baddeleyite-type TiO2 (space group P21/c) | r2SCAN meta-GGA | mean atoms-in-molecules (AIM) basin volume for Ti 6.9 Å³ | mean atoms-in-molecules (AIM) basin volume for O 11.1 Å³
Cs2NaCrBr6 (space group P-3m1, No. 164) | r2SCAN+U+rVV10 | mean atoms-in-molecules (AIM) basin volume for Cs 39.1 Å³ | mean atoms-in-molecules (AIM) basin volume for Na 8.6 Å³ | mean atoms-in-molecules (AIM) basin volume for Cr 10.3 Å³ | mean atoms-in-molecules (AIM) basin volume for Br 37.7 Å³
La4BiSe2S (space group Imma, No. 74) | r2SCAN+rVV10 | mean atoms-in-molecules (AIM) basin volume for La 23.9 Å³ | mean atoms-in-molecules (AIM) basin volume for Bi 42.6 Å³ | mean atoms-in-molecules (AIM) basin volume for Se 33.7 Å³ | mean atoms-in-molecules (AIM) basin volume for S 30.4 Å³
Ti4CN (space group P2/m) | r2SCAN meta-GGA | mean atoms-in-molecules (AIM) basin volume for Ti 13.0 Å³ | mean atoms-in-molecules (AIM) basin volume for C 13.2 Å³ | mean atoms-in-molecules (AIM) basin volume for N 11.4 Å³
Zn2Ga (space group Pnma, No. 62) | r2SCAN meta-GGA | mean atoms-in-molecules (AIM) basin volume for Zn 15.1 Å³ | mean atoms-in-molecules (AIM) basin volume for Ga 17.6 Å³
ZnGa3Al3 (space group P63/m, No. 176) | r2SCAN meta-GGA | mean atoms-in-molecules (AIM) basin volume for Zn 16.4 Å³ | mean atoms-in-molecules (AIM) basin volume for Ga 18.5 Å³ | mean atoms-in-molecules (AIM) basin volume for Al 14.7 Å³
NbMn4Ga (space group F-43m) | r2SCAN meta-GGA | mean atoms-in-molecules (AIM) basin volume for Nb 15.2 Å³ | mean atoms-in-molecules (AIM) basin volume for Mn 12.6 Å³ | mean atoms-in-molecules (AIM) basin volume for Ga 15.2 Å³
Na3(CO3)Cl (space group R-3c, No. 167) | r2SCAN meta-GGA | mean atoms-in-molecules (AIM) basin volume for Na 8.8 Å³ | mean atoms-in-molecules (AIM) basin volume for C 3.0 Å³ | mean atoms-in-molecules (AIM) basin volume for O 17.1 Å³ | mean atoms-in-molecules (AIM) basin volume for Cl 32.7 Å³
C20H13ClN2O3S (space group P-1, No. 2) | r2SCAN+rVV10 | mean atoms-in-molecules (AIM) basin volume for C 10.0 Å³ | mean atoms-in-molecules (AIM) basin volume for H 6.3 Å³ | mean atoms-in-molecules (AIM) basin volume for O 16.8 Å³ | mean atoms-in-molecules (AIM) basin volume for N 8.9 Å³ | mean atoms-in-molecules (AIM) basin volume for S 25.6 Å³ | mean atoms-in-molecules (AIM) basin volume for Cl 30.8 Å³
Ce6PuCoSn2 (space group Fm-3m, No. 225) | r2SCAN meta-GGA | mean atoms-in-molecules (AIM) basin volume for Ce 23.2 Å³ | mean atoms-in-molecules (AIM) basin volume for Pu 19.8 Å³ | mean atoms-in-molecules (AIM) basin volume for Co 19.4 Å³ | mean atoms-in-molecules (AIM) basin volume for Sn 41.9 Å³
Zr2IrSi2 (space group P4/mbm, No. 127) | r2SCAN meta-GGA | mean atoms-in-molecules (AIM) basin volume for Zr 14.1 Å³ | mean atoms-in-molecules (AIM) basin volume for Ir 24.2 Å³ | mean atoms-in-molecules (AIM) basin volume for Si 15.4 Å³
Na15SnGe8P (space group Cmcm, No. 63) | r2SCAN meta-GGA | mean atoms-in-molecules (AIM) basin volume for Na 11.4 Å³ | mean atoms-in-molecules (AIM) basin volume for Sn 85.5 Å³ | mean atoms-in-molecules (AIM) basin volume for Ge 38.8 Å³ | mean atoms-in-molecules (AIM) basin volume for P 56.1 Å³
spinel CdAl2Se4 | r2SCAN meta-GGA | mean atoms-in-molecules (AIM) basin volume for Cd 21.7 Å³ | mean atoms-in-molecules (AIM) basin volume for Al 5.7 Å³ | mean atoms-in-molecules (AIM) basin volume for Se 31.8 Å³
Na2Mg2RuH8 (space group Pbam, No. 55) | r2SCAN meta-GGA | mean atoms-in-molecules (AIM) basin volume for Na 9.3 Å³ | mean atoms-in-molecules (AIM) basin volume for Mg 5.9 Å³ | mean atoms-in-molecules (AIM) basin volume for Ru 18.3 Å³ | mean atoms-in-molecules (AIM) basin volume for H 10.9 Å³
Mg10FeO11 (space group P-1, No. 2) | r2SCAN+U | mean atoms-in-molecules (AIM) basin volume for Mg 4.5 Å³ | mean atoms-in-molecules (AIM) basin volume for Fe 9.1 Å³ | mean atoms-in-molecules (AIM) basin volume for O 13.9 Å³
SrPt5P2 (space group Immm, No. 71) | r2SCAN meta-GGA | mean atoms-in-molecules (AIM) basin volume for Sr 16.5 Å³ | mean atoms-in-molecules (AIM) basin volume for Pt 18.8 Å³ | mean atoms-in-molecules (AIM) basin volume for P 13.0 Å³